DFT results

| crystal | space group | case | theory | remark | result |
|---|---|---|---|---|---|
| Ca2 Ir1 Sr1 | Cmcm, orthorhombic | neutral vacancy on the iridium sublattice, 24-atom cell | SOGGA11 | - | electronic density of states near the Fermi level (within about 0.4 eV) 0.610 states/eV per atom |
| O8 Ru3 Ta1 | R-3, rhombohedral | - | DFT (r2SCAN) | - | electronic density of states near the Fermi level (within about 0.4 eV) 0.668 states/eV per atom |
| S2 Se6 Ta1 W3 | P3m1, trigonal | neutral vacancy on the selenium sublattice (site 2 of 6), 36-atom cell | rev-vdW-DF2 | doubtful: the average over energy may be far from the value at the Fermi level itself, and can even change the other way | electronic density of states near the Fermi level (within about 0.4 eV) 0.245 states/eV per atom |
| As2 Cr1 Pt3 | Ibam, orthorhombic | - | DFT (r2SCAN) | not the ground state | electronic density of states near the Fermi level (within about 0.4 eV) 0.537 states/eV per atom; DOS spin polarization near E_F 0.88 %; largest local magnetic moment (spin contribution) 2.845 Bohr magnetons |
| Fe1 La1 Si3 | I4mm, tetragonal | neutral vacancy on the lanthanum sublattice, 25-atom cell | v2-sregTM | doubtful: the average over energy may be far from the value at the Fermi level itself, and can even change the other way | electronic density of states near the Fermi level (within about 0.4 eV) 0.574 states/eV per atom |
| Co1 Ni1 Ta4 | F222, orthorhombic | - | hybrid DFT (HSE06) | - | electronic density of states near the Fermi level (within about 0.4 eV) 0.628 states/eV per atom |
| Ir1 Sn1 | P2_1/c, monoclinic | - | DFT (PBEsol) | doubtful: the average over energy may be far from the value at the Fermi level itself, and can even change the other way | electronic density of states near the Fermi level (within about 0.4 eV) 0.257 states/eV per atom |
| La8Ge5Sb | I-4 | neutral Ge vacancy (site 2 of 2), 28-atom cell | rev-vdW-DF2 | - | electronic density of states near the Fermi level (within about 0.4 eV) 0.806 states/eV per atom |
| Bi3 La8 Se1 Te4 | R-3m, rhombohedral | - | rev-vdW-DF2 | - | electronic density of states near the Fermi level (within about 0.4 eV) 0.488 states/eV per atom |
| As2 Ga5 In3 N6 | P3m1, trigonal | - | HSEsol | - | electronic density of states near the Fermi level (within about 0.4 eV) 0.074 states/eV per atom |
| SiTe2 (silicon ditelluride) | Pa-3, cubic | - | rVV10 | - | electronic density of states near the Fermi level (within about 0.4 eV) 0.547 states/eV per atom; energy relative to the 1T phase 106.6 meV atom⁻¹ |
| Mo1 Nb2 S8 Zr1 | Imm2, orthorhombic | - | rev-vdW-DF2 | - | electronic density of states near the Fermi level (within about 0.4 eV) 0.651 states/eV per atom |
| Cu2 Mn1 S4 Sb1 | Fmm2, orthorhombic | spins parallel | DFT (r2SCAN) | - | electronic density of states near the Fermi level (within about 0.4 eV) 0.274 states/eV per atom; DOS spin polarization near E_F 57.42 %; largest local magnetic moment (spin contribution) 3.897 Bohr magnetons |
| Al1 Zn3 | I4/mmm, tetragonal | germanium replacing aluminum, 1 in 8 | MS0 | - | electronic density of states near the Fermi level (within about 0.4 eV) 0.307 states/eV per atom |
| BaTa4C6 | P4/mmm | on the lattice of BaTa4O6 | hybrid DFT (HSE06) | - | electronic density of states near the Fermi level (within about 0.4 eV) 0.365 states/eV per atom |
| TaFePt2 | P4/mmm | - | OFR2 | - | electronic density of states near the Fermi level (within about 0.4 eV) 0.551 states/eV per atom; DOS spin polarization near E_F -28.20 %; largest local magnetic moment (spin contribution) 1.502 Bohr magnetons |
| Au2 Ga3 Zn1 | Pn-3m, cubic | - | r2SCAN+SOC | doubtful | electronic density of states near the Fermi level (within about 0.4 eV) 0.330 states/eV per atom |
| HfPdAgAl | F-43m | Sn substituting for Al, 1 in 8 | hybrid DFT (HSE06) | - | electronic density of states near the Fermi level (within about 0.4 eV) 0.280 states/eV per atom |
| Fe1 Pt12 V3 | P4/mmm, tetragonal | - | DFT (r2SCAN) | - | electronic density of states near the Fermi level (within about 0.4 eV) 0.858 states/eV per atom; DOS spin polarization near E_F 34.28 %; shear modulus (VRH average) 109.0 GPa; VRH Young's modulus 285.5 GPa; elastic constant C11 357.1 GPa; elastic constant C12 193.1 GPa |
| Ti3Ni2Au3 | P-62m | Hg substituting for Au, 1 in 9 | hybrid DFT (HSE06) | - | electronic density of states near the Fermi level (within about 0.4 eV) 0.471 states/eV per atom |
| Pt5Ag3 | Cmmm | - | HSEsol | - | electronic density of states near the Fermi level (within about 0.4 eV) 0.588 states/eV per atom |
| TiMo2S6 | Cm | Bi substituting for Mo (site 2 of 2), 1 in 6 | DFT (r2SCAN) | - | electronic density of states near the Fermi level (within about 0.4 eV) 0.327 states/eV per atom |
| Ge4 Ir5 Ru1 Ta2 | I4/mmm, tetragonal | +2.4% biaxial strain in the (001) plane, other dimensions held | mBEEF | - | electronic density of states near the Fermi level (within about 0.4 eV) 0.541 states/eV per atom |
| Cr1 Mn1 | P4/nmm, tetragonal | 4 + 4 superlattice | BEEF-vdW | - | electronic density of states near the Fermi level (within about 0.4 eV) 1.317 states/eV per atom |